DFT results

When Cs2ZrCl6 in P-3m1 ([1-100] axis strained uniaxially by +0.5%) is calculated with DFT-r2SCAN, the elastic strain energy is 0.061 meV atom⁻¹ and the uniaxial stress (+ tensile, − compressive) is 0.121 GPa.

We ran PET-OMat-S (machine-learned potential) on Cs2HAuCl6 in I4/mmm (remark: without LO-TO splitting) and found that its highest-frequency Γ mode without LO–TO splitting is 798 cm-1.

We ran DFT-HSE06 on NaY(BH4)4 in C222_1 and found that its ε∞ is 2.30, its optical index n is 1.52, its birefringence magnitude is 0.008, its R (below Eg) is 0.042 and its electronic polarisability is 17.1 Å³ per formula unit.

When Ca3La4 in I4/mmm is calculated with DFT-r2SCAN (remark: metallic, and in good metals electrons carry most of the heat), the bulk/shear modulus ratio is 1.69, the speed of longitudinal sound waves is 3.03 km s⁻¹, the transverse sound velocity is 1.74 km s⁻¹, the average sound speed v_avg is 1.94 km s⁻¹, the T_Debye is 168 K and the κ_min is 0.31 W m⁻¹ K⁻¹.

We ran DFT-r2SCAN on Hf4TiRh3 in Pmmm and found that its Vzz(Ti) is -3.70 ×10²¹ V/m², its η of the EFG at Ti is 0.18, its modulus of the titanium nuclear quadrupole coupling e²Qq/h is 22.1 MHz and its highest-frequency Ti NQR line is 4.71 MHz.

We ran r²SCAN+rVV10 on Pbcn W2C(101) on Fd-3m Ge(111) and found that its minimum distance across the interface d_min is 2.50 angstrom and its dipole potential step across the interface is -0.371 eV.

When the (0001) surface of NaY2Hf4C2N5 in R-3m is calculated with DFT-PBEsol, the surface ionization potential is 1.23 eV.

When HfS2 in Pnma is calculated with DFT-PBEsol, the lowest optical phonon frequency at Γ (imaginary shown as negative) is 52.78 cm-1.

We ran AM05 on NiAs-type BaO ((10-10) biaxial strain, ε∥ = +2%, ε⊥ = 0) and found that its lowest optical phonon frequency at Γ (imaginary shown as negative) is 74.79 cm-1.

When YTiMnGe2 in I-4m2 is calculated with DFT-r2SCAN, the 4s-projected electron count per Ge site in the occupied bands is 1.4, the band center ε_4s − EF of occupied Ge states is -9.15 eV, the 4p-projected electron count per Ge site in the occupied bands is 3.3 and the band center ε_4p − EF of occupied Ge states is -3.01 eV.

We ran DFT-r2SCAN on LaMg4Ag5 in P4/mmm and found that its volume-normalized absorption cross section of a small nanosphere in water (400–700 nm) is 16 μm²/μm³ and its volume-normalized absorption cross section of a small nanosphere in water (700–1350 nm) is 3.2 μm²/μm³.

We ran DFT-HSE06 on SrBi3O4I3 in I4mm and found that its calculated band gap is 0.71 eV.

We ran DFT-r2SCAN on MgNi2RhB in P4/mmm and found that its plasma frequency is 1.31 eV, its rms electron group velocity at EF is 3.73 ×10⁵ m/s, its bulk resistivity × electron mean free path is 124 ×10⁻¹⁶ Ω m², its smallest intraband plasma frequency is 1.24 eV, its Drude plasma energy (maximum over directions) is 1.34 eV and its electrical resistivity times electron mean free path (ρ·λ) for transport along the best axis is 109 ×10⁻¹⁶ Ω m².

We ran DFT-r2SCAN on Mn6Co5Ga in Cmmm and found that its shear modulus is 100 GPa and its E-modulus is 245 GPa.

When amorphous 72SiO2–28BaO (mol%) is calculated with r²SCAN with HSE06's shift (remark: a learned potential made the glass), the calculated Tauc bandgap Eg is 6.363 eV and the refractive index at 633 nm is 1.605.

When TaVSi in Imma is calculated with optPBE-vdW, the ΔHf is -0.39 eV per atom.